DFT results

AuGaSe$_2$ [I-42d] / DFT (PBEsol) / volume 24.2 Å³/atom